First-principles data

dielectric-dependent PBE0 predicts that the SiO₀.₄₄N₁.₀₄/Ga₂AsP insulator-semiconductor interface (remark: a learned potential made the glass; this method failed its lab check) has a theoretical dielectric film band gap (Eg) of 5.788 eV. dielectric-dependent PBE0 gives amorphous Si1O1.22N0.52 on InGaAs2 (remark: a learned potential made the glass; this method failed its lab check) a theoretical dielectric film band gap (Eg) of 6.575 eV.